Task: estimate the DFT-r2SCAN result for V4CuAlC2 [P-6m2].
Answer: V_zz(Cu) -4.32 ×10²¹ V/m², Cu quadrupolar asymmetry parameter η_Q 0.00, size of the Cu NMR quadrupolar coupling C_Q 23.0 MHz, position of the highest-frequency peak in the copper NQR spectrum 11.5 MHz, V_zz(Al) -3.55 ×10²¹ V/m² and Al quadrupolar asymmetry parameter η_Q 0.00

Task: estimate the DFT-r2SCAN result for TaW7 [No. 229].
Answer: ρ_calc 18.94 g/cm³, energy relative to competing phases 2 meV/atom, cohesive energy 8.02 eV atom⁻¹ and DOS at E_F 0.36 per eV per atom

Task: estimate the DFT-PBEsol result for γ-Ge2SiN4 ((001) plane strained biaxially by -0.75%).
Answer: total (electronic + ionic) dielectric constant 15.4

Q: What does DFT-r2SCAN give for Hf2S [No. 194]?
A: The λ_e-ph is 0.30, the partial λ of the lowest three phonon branches relative to λ_tot is 32 %, the critical temperature for superconductivity is 0.00 K, the T_c^aniso is 0.00 K, the renormalized Sommerfeld coefficient γ_0(1 + λ_ep) is 3.6 mJ/(K² mol of formula units) and the spin-summed density of states at the Fermi energy is 0.39 per eV per atom.

Task: estimate the r2SCAN+rVV10 result for TaS2 [R-3m].
Answer: incompressibility 49 GPa

Q: What does DFT-r2SCAN give for RaReH9 [No. 194]?
A: The avg. Bader charge (Ra) is 1.63 e, the avg. Bader charge (Re) is 1.28 e and the avg. Bader charge (H) is -0.32 e.

Q: What does DFT-r2SCAN give for SrSi2-type BaSi2 (uniaxial strain ∥ [001]: +0.5%)?
A: The lowest Γ-point phonon frequency excluding acoustic modes (imaginary reported as negative) is 57.83 cm-1.

Q: What does DFT-r2SCAN give for CuAuSbTe [R-3m]?
A: The Re ε_r at 633 nm wavelength is -12 and the imaginary part of the relative permittivity at 633 nm is 12.

Task: estimate the vdW-DF-C09 result for Mg2Pb3SSe4 [No. 160].
Answer: reciprocal of the direction-averaged inverse hole effective mass 1.240 m0

Q: What does DFT-r2SCAN give for YBO3 [No. 63]?
A: The specific heat capacity at room temperature is 0.537 kJ/(kg K).

Q: What does DFT-r2SCAN give for Ti4AlN2 [No. 63]?
A: The Ti 3d partial density of states at the Fermi level per eV per Ti atom is 0.72, the Al 3p partial density of states at the Fermi level per eV per Al atom is 0.13 and the N 2p partial density of states at the Fermi level per eV per N atom is 0.045.

Q: What does r2SCAN+rVV10 give for LiSrTeI [No. 166]?
A: The energy above the hull (EAH) is 31 meV/atom, the cohesive energy is 3.55 eV atom⁻¹, the ρ_calc is 4.18 g/cm³ and the heat of formation with spin-orbit effects included is -1.660 eV atom⁻¹.

Task: estimate the r2SCAN with HSE06 band edges result for a N-site vacancy in Ti3O3N2 [No. 63] (assuming phase equilibrium with the bulk decomposition products) (remark: further charges may be stable).
Answer: formation energy ΔE_f with the Fermi level at the center of the bandgap 0.48 eV

Task: estimate the DFT-r2SCAN result for Zr6N [No. 162].
Answer: shear modulus of elasticity 57 GPa and Young's modulus (Y) 145 GPa

Task: estimate the DFT-r2SCAN result for Y2RhCu2 [No. 12].
Answer: elastic modulus c44 37.9 GPa, elastic modulus c55 29.7 GPa, elastic modulus c66 33.4 GPa, elastic modulus c15 7.8 GPa, elastic modulus c25 15.4 GPa and elastic modulus c35 -2.1 GPa

Q: What does DFT-r2SCAN give for Rh2Ir9Pt [No. 123]?
A: The Re ε_r at 633 nm wavelength is -27 and the imaginary part of the relative permittivity at 633 nm is 37.